With r²SCAN, we obtain for a (100) slab of Rh2 Si3 Y3 in Cmcm (Rh2 Si3 Y3 termination above Rh2 Si3 Y3) an isotropic part of the surface stress tensor (positive for tension) of 2.0 N/m.
Calculations on a (100) slab of half-Heusler GdPtSb (a half-occupied layer of Pt termination above GdSb) with r²SCAN yield an isotropic part of the surface stress tensor (positive for tension) of 0.1 N/m.
With r²SCAN, we obtain for the (100) surface of CaCo2Ga3 in Cmcm (ending in half a plane of CaGa over Ga) an isotropic part of the surface stress tensor (positive for tension) of 1.0 N/m.
With r²SCAN, we obtain for a (10-11) slab of C14 Laves phase TiCr₂ (a half-occupied layer of Cr termination above TiCr) an isotropic part of the surface stress tensor (positive for tension) of 2.9 N/m.
With r²SCAN, we obtain for a (010) slab of Ag1 Ba1 Ca1 in P2₁/c (Ca termination above Ba) an isotropic part of the surface stress tensor (positive for tension) of 0.2 N/m.
Calculations on a (100) slab of Al2 Pd1 Ru1 in P4/mmm (a half-occupied layer of Al termination above RuPd) with r²SCAN yield an isotropic part of the surface stress tensor (positive for tension) of 1.4 N/m.
With r²SCAN, we obtain for a (111) slab of C15 NbCr₂ (a half-occupied layer of Cr termination above Nb) an isotropic part of the surface stress tensor (positive for tension) of 3.1 N/m.
With r²SCAN, we obtain for a (102) slab of Ir1 O4 Sr1 in Pbcm (O termination above O and O) an isotropic part of the surface stress tensor (positive for tension) of 1.6 N/m.
With r²SCAN, we obtain for the (0001) surface of Sc4Ni2IrCu in R-3m (ending in half a plane of Cu over Sc) an isotropic part of the surface stress tensor (positive for tension) of 1.8 N/m.
With r²SCAN, we obtain for a (001) slab of C4 Rh1 Sc3 in Immm (Sc termination above 2 C) an isotropic part of the surface stress tensor (positive for tension) of 2.1 N/m.
Calculations on a (001) slab of Eu1 Pd1 Tl2 in Cmcm (Tl termination above EuPd) with r²SCAN yield an isotropic part of the surface stress tensor (positive for tension) of 1.2 N/m.
Calculations on a (101) slab of La5 O1 Sn3 in I4/mcm (a half-occupied layer of La termination above Sn) with r²SCAN yield an isotropic part of the surface stress tensor (positive for tension) of 0.3 N/m.
Calculations on a (110) slab of Al1 La2 Ni2 in C2/c (a half-occupied layer of La termination above Ni) with r²SCAN yield an isotropic part of the surface stress tensor (positive for tension) of 1.5 N/m.
With r²SCAN, we obtain for the (110) surface of Co2VSn in Fm-3m (ending in Co2VSn over Co2VSn) an isotropic part of the surface stress tensor (positive for tension) of 3.5 N/m.
Calculations on a (102) slab of O3 S1 Zn4 in I-42m (Zn termination above Zn₂O₃S) with r²SCAN yield an isotropic part of the surface stress tensor (positive for tension) of -0.3 N/m.
With r²SCAN, we obtain for a (001) slab of MnP-type PtGe (Ge termination above Pt) an isotropic part of the surface stress tensor (positive for tension) of 3.2 N/m.